DFT results

| Compound | Symmetry | System | experiment | Method | Remark | Result |
|---|---|---|---|---|---|---|
| tetragonal Cu2ZrSc3 | P4/mmm | -1.2% biaxial strain in the (001) plane | - | DFT (PBEsol) | - | calculated band-gap energy 0.0 eV |
| rhombohedral La2CSe | R-3m | - | - | DFT (r2SCAN) | - | enthalpy of formation -1.2 eV per atom |
| orthorhombic Zn5Rh6Mn | Cmmm | - | - | DFT (r2SCAN) | - | RMS Fermi velocity vF,rms 3.54 10⁵ m/s; Drude plasma frequency for E ∥ a 4.15 eV; ħω_p,b 3.23 eV; c-axis plasma frequency 3.35 eV |
| tetragonal TaSi2 | I4/mmm | - | TaSi2 (C40, P6222): density = 9140 kg/m³ | DFT (r2SCAN) | - | ρ 9.06 g cm⁻³; cohesive energy 6.12 eV per atom; electronic density of states at the Fermi level N(EF) 0.258 per eV per atom |
| orthorhombic strontium hydride (100) with a tetragonal Nb5Ge3(110) overlayer | - | - | - | r²SCAN+rVV10 | this method failed a lab check: work of separation | work per unit area to separate the interface into two free surfaces 2.05 J/m2 |
| YSc2RhGa3Ge2 | Amm2 | - | - | DFT (r2SCAN) | - | EFG tensor eigenvalue Vzz for Y 2.63 ×10²¹ V/m²; EFG asymmetry (Y) 0.20; EFG tensor eigenvalue Vzz for Sc 1.20 ×10²¹ V/m²; EFG asymmetry (Sc) 0.55; magnitude of e²qQ/h at the Sc site 6.36 MHz; highest-frequency Sc NQR line 1.32 MHz |
| monoclinic RuSe2 | C2/m | - | RuSe2 (Pa-3): cohesive energy = 4.59 eV per atom (heats of formation); RuSe2 (pyrite, Pa-3): density = 8.25 g/cm³ | r²SCAN+rVV10 | - | E_hull 139 meV per atom; cohesive energy 4.44 eV per atom; ρ 6.96 g cm⁻³ |
| orthorhombic BiAuAg2 | Cmcm | - | - | DFT (r2SCAN) | - | interband part of Im ε(ω) at a photon energy of 0.5 eV 68; interband part of Im ε(ω) at a photon energy of 0.75 eV 58; interband part of Im ε(ω) at a photon energy of 1 eV 43; interband part of Im ε(ω) at a photon energy of 1.25 eV 39; interband part of Im ε(ω) at a photon energy of 1.5 eV 30; interband part of Im ε(ω) at a photon energy of 2 eV 26 |
| monoclinic IrRu5V6 | P2/m | - | - | DFT (r2SCAN) | - | avg. Bader charge (V) 1.11 e; avg. Bader charge (Ru) -1.03 e; avg. Bader charge (Ir) -1.49 e |
| cubic Ir2AgS4 | Fd-3m | - | - | DFT (r2SCAN) | - | enthalpy of formation -0.4 eV per atom |
| tetragonal SnCe4Se3 | I4/mmm | - | - | r²SCAN+rVV10 | - | nearest-neighbour Ce–Se distance 3.01 Å; nearest-neighbour Ce–Sn distance 3.07 Å |
| hexagonal Cu5Y3 | P-62m | - | - | DFT (r2SCAN) | - | ρ 6.18 g cm⁻³; energy above the convex hull of competing phases 82 meV per atom; cohesive energy 4.14 eV per atom; electronic density of states at the Fermi level N(EF) 0.56 per eV per atom |
| rhombohedral AlLaO3 | - | point defect v_Al | - | hybrid DFT (HSE06) | the host may rearrange around v_Al(+1) | total magnetic moment in charge state +1 2 μ_B |
| BaCuSF | P4/nmm | (100) surface, ending in BaCuSF over BaCuSF | - | DFT (r2SCAN) | - | specific surface energy 0.5 J/m2 |
| ScMnPt6 | P4/mmm | - | - | DFT (r2SCAN) | - | unscreened free-carrier plasma energy ħω_p 5.16 eV; smallest eigenvalue of the unscreened plasma frequency tensor 4.73 eV; opaque-surface solar absorptance α_sol 38 %; visible light transmittance of a 10 nm film 14 %; width of the energy range where the principal components of Re ε differ in sign 0.00 eV; mean imaginary dielectric constant ε₂ due to interband transitions at wavelengths of 800 to 2500 nm 34 |
| tetragonal ordered Hf0.5Ti0.5Au | P4mm | -2.25% biaxial strain in the (001) plane, other dimensions held | - | DFT (r2SCAN) | - | lowest optical-branch frequency at the BZ center (negative for an imaginary mode) 107.5 cm-1 |
| triclinic C3H10CaCl2N2O4 | P-1 | conduction-band electrons | - | HSE06 with spin–orbit coupling | The electrons are so heavy that they may hop rather than move in bands, which the calculation assumes | thermopower S with 1e+18 carriers/cm³ at 300 K -709 uV/K; thermopower S with 1e+19 carriers/cm³ at 300 K -511 uV/K; thermopower S with 1e+20 carriers/cm³ at 300 K -313 uV/K; thermopower S with 1e+21 carriers/cm³ at 300 K -117 uV/K |
| triclinic LiMnP2O8 | P-1 | - | - | r²SCAN+U | - | E_hull 94 meV per atom; ρ 3.35 g cm⁻³ |
| triclinic ZnSrF6 | P-1 | - | - | DFT (r2SCAN) | - | site-projected magnetic moment of Zn 0.07 μ_B |
| hexagonal Cu3Ir2Pt | P-6m2 | - | - | hybrid DFT (HSE06) | - | lowest optical-branch frequency at the BZ center (negative for an imaginary mode) 38.98 cm-1 |
| KCu4Se3 | P4/mmm | - | - | DFT (r2SCAN) | - | Fermi-level DOS projected onto Cu 3d orbitals (per eV per Cu atom) 0.33; Fermi-level DOS projected onto Se 4p orbitals (per eV per Se atom) 0.52 |
| Sc4AuGaC2 | P-6m2 | - | - | DFT (r2SCAN) | - | total spin magnetization with SOC 0.23 μB per formula unit |
| Ta3V8In | P3m1 | - | - | DFT (r2SCAN) | - | enthalpy of formation 0.0 eV per atom |
| triclinic C14H8Br2N2O2Re | P-1 | - | - | r²SCAN+rVV10 shifted to the HSE06 gap | - | long-wavelength limit of the optical refractive index n∞ 2.06; high-frequency dielectric constant ε∞ 4.22; n at 589 nm 2.18; birefringence in the long-wavelength limit 0.377; birefringence at a wavelength of 589 nm 0.570; optical absorption edge at 1 μm⁻¹ (direct transitions only) 1.42 eV |